Simulation summary

Formula	Symmetry	Functional	Result
K4Y3ScSe8	R-3m	r²SCAN+rVV10	electron DOS effective mass 0.86 m0; effective density of states in the conduction band at room temperature 2e+19 per cm³; energy separation to the next conduction band 0.04 eV; hole effective mass mp* 0.69 m0; density-of-states mass md* for holes 1.4 m0; NV (300 K) 4e+19 per cm³
SrCaMnS3	Pnma	r2SCAN	electron DOS effective mass 0.81 m0; effective density of states in the conduction band at room temperature 1.8e+19 per cm³; energy of the next same-spin conduction band above the lowest conduction band 0.06 eV; hole effective mass mp* 8.1 m0; density-of-states mass md* for holes 6.3 m0; NV (300 K) 4e+20 per cm³
AcCuCl4	I41/a	r²SCAN+rVV10	electron DOS effective mass 3.2 m0; effective density of states in the conduction band at room temperature 1.5e+20 per cm³; energy separation to the next conduction band 0.22 eV; hole effective mass mp* 9.7 m0; density-of-states mass md* for holes 9.1 m0; NV (300 K) 6.9e+20 per cm³
BaTeO4	I41/a	r2SCAN	electron DOS effective mass 0.54 m0; effective density of states in the conduction band at room temperature 9.9e+18 per cm³; energy separation to the next conduction band 1.42 eV; hole effective mass mp* 11 m0; density-of-states mass md* for holes 24 m0; NV (300 K) 3e+21 per cm³